DFT results

Compound, Symmetry, Method, Result
Mo2Te3Se, "P3m1, #156", r2SCAN+rVV10, volume of the unit cell 145.9 Å³; number of formula units Z 1; volume per atom 24.32 Å³
Co2PrCaO6, "R32, #155", DFT (r2SCAN), "conventional cell volume (hexagonal axes, Z = 3) 324.3 Å³; volume per atom 10.81 Å³"
HfN, "P63/mmc, #194", DFT (r2SCAN), unit cell volume (4 atoms) 46.03 Å³
SrBi5O9, P1, r2SCAN+rVV10, unit cell volume (Z = 1) 254.5 Å³; volume per atom 16.97 Å³
CrBaCsF5, "I4/mmm, #139", r2SCAN+U+rVV10, conventional cell volume (Z = 4) 571.5 Å³
cubic CdO2, Pa-3, hybrid DFT (HSE06), conventional cell volume 151.8 Å³; number of atoms in the cell 12
SnAgAu2, "Amm2, #38", r2SCAN+D3(BJ), unit cell volume 296.8 Å³; number of atoms in the cell 16; volume per atom 18.55 Å³
RbCl2, "I4/mmm, #139", r2SCAN+D3(BJ), unit cell volume (12 atoms) 404.7 Å³